DFT results

| Compound | Space group | Case | Functional | Energy of defect formation with the Fermi level at the gap centre [eV] |
|---|---|---|---|---|
| P4RuSi4 | P1 | Va_Ru, at the defect's most favorable μ limit | r²SCAN with HSE06 band edges | 2.67 |